Calculated properties

Task: estimate the r2SCAN+rVV10 result for amorphous Hf86Ti14 oxide (remark: a learned potential made the glass; this method failed its lab check; its conductivities tend to be low).
Answer: Allen-Feldman thermal conductivity at 100 K 0.412 W/(m·K), Allen-Feldman thermal conductivity at 150 K 0.579 W/(m·K), Allen-Feldman thermal conductivity at 200 K 0.709 W/(m·K), Allen-Feldman thermal conductivity at 250 K 0.805 W/(m·K), Allen-Feldman thermal conductivity at 400 K 0.961 W/(m·K) and Allen-Feldman thermal conductivity at 500 K 1.01 W/(m·K)

Task: estimate the SevenNet-l3i5+D3(BJ) (machine-learned potential) result for C4Cl3CoO4Ge (R3, no. 146).
Answer: lowest zone-center optical phonon frequency (negative if imaginary) 45.91 1/cm

Task: estimate the r2SCAN meta-GGA result for Ti5Ta3N9 (P1).
Answer: total magnetic moment per atom 0.00 μB per atom

Q: What does r2SCAN meta-GGA give for BaAu3Ga (P4/nmm, no. 129)?
A: The reflectivity at 450 nm is 51 %, the reflectivity at 550 nm is 45 %, the reflectivity at 633 nm is 45 % and the reflectivity at 650 nm is 46 %.

Q: What does r2SCAN+rVV10 give for orthorhombic CoGe2(201) on top of rhombohedral LaAlO3(10-14) (remark: this method failed a lab check: work of separation)?
A: The work of separation W_sep is 0.82 J m⁻².

Q: What does r2SCAN+rVV10 with HSE06 band edges give for substitutional Fe on the Cd site in HgCdS2 (Pmn21, no. 31) (at the allowed chemical potentials that minimize its formation energy)?
A: The defect formation enthalpy with the Fermi energy at midgap is 0.08 eV.

Task: estimate the HSE06 hybrid DFT result for LuFe2O4 (C2/m).
Answer: magnitude of the largest Fe magnetic moment within atomic spheres 3.69 μ_B and magnitude of the largest O magnetic moment within atomic spheres 0.14 μ_B

Task: estimate the r2SCAN+SOC result for AgRhS2 (P21/m) (remark: The undoped crystal's own electrons and holes change the coefficient by 10 μV/K or more up to 10¹⁸ per cm³ at 600 K and up to 10¹⁹ at 900 K, and the second set's often at heavier doping and lower temperature too. Those values, of which some even have their sign reversed, hang on the gap, and on giving electrons and holes the same relaxation time. r2SCAN usually makes a gap too narrow. HSE06 gives these bands a gap of 1.62 eV).
Answer: thermoelectric power of the undoped crystal along its lowest-resistivity direction at 600 K -516 μV K⁻¹, thermoelectric power of the undoped crystal along its lowest-resistivity direction at 900 K -385 μV K⁻¹, undoped Seebeck coefficient along the second-best conducting direction at 600 K -542 μV K⁻¹, undoped Seebeck coefficient along the second-best conducting direction at 900 K -384 μV K⁻¹, undoped Seebeck coefficient along the third-best conducting direction at 600 K -560 μV K⁻¹ and undoped Seebeck coefficient along the third-best conducting direction at 900 K -394 μV K⁻¹

Task: estimate the B3PW91 result for CaZnPH (R-3m, no. 166).
Answer: calculated bandgap energy 1.99 eV

Task: estimate the DFT-LDA result for Zn3SnTe4 (I-42m, no. 121).
Answer: mean atomic volume 30.9 Å³ per atom

Q: What does PBEsol+DMFT give for CoRh2Al2 (I4/mmm, no. 139)?
A: The largest long-lived d-shell local moment in the paramagnetic state is 1.844 μ_B and the highest instantaneous on-site magnetic moment of the d electrons is 1.980 μ_B.

Q: What does r2SCAN meta-GGA give for Pd2Ag2Al (I4/mmm, no. 139)?
A: The reflectivity at 450 nm is 52 %, the reflectivity at 550 nm is 69 %, the reflectivity at 633 nm is 68 % and the reflectivity at 650 nm is 69 %.